Simulation summary

Q: What does PBEsol give for aluminium orthophosphate [I-4, no. 82]?
A: The lowest zone-center optical phonon frequency (negative if imaginary) is 122.2 cm^-1.

Task: estimate the r2SCAN result for fergusonite lutetium orthoniobate.
Answer: crystallographic density D_x 7.75 g cm⁻³, signed distance to the hull of all other phases (positive above) -105 meV/atom and cohesion energy 7.11 eV per atom

Q: What does r2SCAN give for intermetallic Hf3Pd4Bi4 [Amm2, no. 38]?
A: The crystallographic density D_x is 11.27 g cm⁻³, the signed distance to the hull of all other phases (positive above) is -6 meV/atom and the cohesion energy is 4.56 eV per atom.

Task: estimate the HSE06@PBE result for Na2Si2O5 [Ccc2].
Answer: calculated min. direct gap 6.188 eV

Q: What does PET-OMAD-S (machine-learned potential) give for ZnCdSeTe [Pmm2]?
A: The bulk elastic modulus is 49 GPa.

Q: What does r2SCAN give for CuCr2O12S2 [P-1, no. 2]?
A: The maximum local magnetic moment is 1.97 μB, the saturation magnetization is 0.05 T, the magnitude of the spin polarization at the Fermi level is 100 % and the magnetic energy difference ΔE = E_other − E_FM (lowest-energy other order) is -37 meV per magnetic atom.

Q: What does r2SCAN give for RbPbVO4 (rubidium lead vanadium oxide) [P63, no. 173]?
A: The crystallographic density D_x is 5.06 g cm⁻³ and the cohesion energy is 4.98 eV per atom.

Task: estimate the r2SCAN+rVV10 result for SnHgBr2F4 [I-4m2, no. 119].
Answer: calculated electronic band gap 1.12 eV

Task: estimate the r2SCAN, of the electrons alone, at long wavelengths result for Sc8O11 (scandium oxide) [P-1, no. 2].
Answer: RI 2.424 and birefringence Δn 0.253

Q: What does PBEsol give for WYO4Br [P-1, no. 2] (compare: mixture)?
A: The volume V from the PBE functional revised for solids (PBEsol) is 17.70 Å^3/atom and the E_form at the PBEsol level is -2.553 eV per atom.

Q: What does r2SCAN give for Cu2MoTe4 (copper molybdenum telluride) [I-42m, no. 121]?
A: The E_f is -0.15 eV per atom.

Q: What does SevenNet-0+D3(BJ) (machine-learned potential) give for a 2D form of indium(II) telluride [P63/mmc, no. 194] (3 ML)?
A: The cleavage energy E_cl is 0.33 J m-2.

Q: What does PET-OMAD-S (machine-learned potential) give for hcp rhenium [P63/mmc, no. 194] (under an applied pressure of 6 GPa) (remark: without LO-TO splitting)?
A: The maximum zone-center phonon frequency (no LO-TO splitting) is 159 cm^-1.

Q: What does r2SCAN give for CsCl-type CdY?
A: The crystallographic density D_x is 6.40 g cm⁻³, the cohesion energy is 2.99 eV per atom and the DOS at E_F is 0.82 per eV per atom.

Q: What does PBEsol give for CuAu-type In0.5Ga0.5P?
A: The volume is 22.6 Å^3/atom.

Q: What does r2SCAN give for ZrInCl4F [C2/m, no. 12]?
A: The net spin moment is 0.00 μB/atom.

Task: estimate the r2SCAN result for LiPd2F5 (lithium palladium fluoride) [C2221, no. 20].
Answer: crystallographic density D_x 5.32 g cm⁻³ and cohesion energy 3.61 eV per atom

Task: estimate the r2SCAN+rVV10 result for Rb2La2ZnTe5 (rubidium lanthanum zinc telluride) [P21/m, no. 11].
Answer: net spin moment 0.00 μB/atom

Task: estimate the PBE result for LaTa2O6 (lanthanum tantalum oxide) [P4/mmm, no. 123].
Answer: crystallographic density D_x 7.76 g cm⁻³, signed distance to the hull of all other phases (positive above) 33 meV/atom, cohesion energy 7.38 eV per atom and DOS at E_F 0.37 per eV per atom

Q: What does r2SCAN give for intermetallic BaAu2Ga2 [I4/mmm, no. 139]?
A: The volume is 23.2 Å^3/atom.

Q: What does r2SCAN give for intermetallic Zr2Mn3Fe [C2, no. 5]?
A: The E_f is -0.10 eV per atom.

Task: estimate the r2SCAN+rVV10 result for TlLuF6 (thallium lutetium fluoride) [P-6, no. 174].
Answer: calculated electronic band gap 3.35 eV

Task: estimate the AM05 result for a 2D form of HfSn2S6 (hafnium tin sulfide).
Answer: direction-averaged hole mass m_h (harmonic mean) 0.378 m_e

Task: estimate the PBE0 result for LiLu2O4H [Pm, no. 6].
Answer: calculated minimum direct energy gap 6.39 eV and crystallographic density D_x 8.16 g cm⁻³

Q: What does PBE give for SrNbB4 (strontium niobium boride) [P6/mmm, no. 191]?
A: The volume is 11.2 Å^3/atom.

Task: estimate the r2SCAN result for 10^19.71 cm⁻³ B-doped silicon grown at a temperature of 1200 °C.
Answer: base-10 logarithm of the hole concentration per cm³ 19.71 and supersaturation in energy terms -0.190 eV

Task: estimate the LDA result for Ti7NiSi8 [Pm] (+2.4% biaxial strain in the (001) plane, other dimensions held).
Answer: mean density of states in a window of roughly ±0.4 eV centred on E_F 0.643 states/eV per atom

Q: What does r2SCAN+rVV10 give for LiBrF2 [C2/m, no. 12]?
A: The crystallographic density D_x is 3.73 g cm⁻³, the signed distance to the hull of all other phases (positive above) is 143 meV/atom and the cohesion energy is 3.01 eV per atom.

Task: estimate the r2SCAN result for bromine(V) fluoride [I4, no. 79].
Answer: net spin moment 0.00 μB/atom

Task: estimate the r2SCAN+U result for Ca4MnO5 (calcium manganese oxide) [C2/m, no. 12].
Answer: volume 13.2 Å^3/atom

Task: estimate the PBEsol+SOC result for B2 OsTi [Pm-3m, no. 221] (at the lattice parameters of TiMo) (remark: doubtful).
Answer: average Fermi velocity 5.639 10⁵ m/s

Task: estimate the r2SCAN result for intermetallic NbRhSn [F-43m, no. 216].
Answer: crystallographic density D_x 8.91 g cm⁻³, signed distance to the hull of all other phases (positive above) -171 meV/atom and cohesion energy 5.62 eV per atom
As measured, NbRhSn (F-43m) has a density of 9.06 g/cm³ (AgAsMg type, powder, X-ray density).